Simulation summary

Q: What does DFT (r2SCAN) give for Zn2Ga6Al in #146?
A: The states at the Fermi level is 0.35 per eV per atom.

Task: estimate the DFT (r2SCAN) result for Ba2Au4InGe3 in #115.
Answer: states at the Fermi level 0.42 per eV per atom

Q: What does DFT (r2SCAN) give for FeRhPt in Cmcm?
A: The states at the Fermi level is 0.62 per eV per atom.

Task: estimate the DFT (r2SCAN) result for CaCo2In9 in P6/mmm.
Answer: states at the Fermi level 0.31 per eV per atom

Q: What does DFT (r2SCAN) give for ordered CaMg0.5Zn2.5 in #63?
A: The states at the Fermi level is 0.48 per eV per atom.

Task: estimate the DFT (r2SCAN) result for Y3CrB7 in #63.
Answer: states at the Fermi level 0.18 per eV per atom

Q: What does DFT (r2SCAN) give for LaHf2Zn9 in #166?
A: The states at the Fermi level is 0.48 per eV per atom.

Task: estimate the DFT (r2SCAN) result for Pt6Cu5Sn in #71.
Answer: states at the Fermi level 0.40 per eV per atom